crystal	system	functional	median heat-carrier speed in the most thermally conductive direction [km s⁻¹]	median τph (heat carriers, highest-κ direction) [ps]
P-copper tungsten sulfide	at 300 K	r2SCAN+rVV10	2.0	22